Q: What does r2SCAN meta-GGA give for Al2GaSc9 (space group #123)?
A: The mean Bader charge on scandium atoms is 0.93 e, the mean Bader charge on gallium atoms is -2.37 e and the mean Bader charge on aluminum atoms is -2.37 e.